DFT results

r²SCAN+U+rVV10 predicts that MnGe5Cl12 (space group C2/m, no. 12) has a net magnetic moment μ of 0.28 Bohr magnetons per atom.